DFT results

formula, symmetry, functional, result
Sc4Te3, R-3m, rVV10, conventional cell volume (hexagonal axes) 556.6 Å³; number of atoms in the cell 21
germanium phosphide (GeP), "P-3m1, trigonal", rVV10, conventional cell volume (Z = 2) 88.34 Å³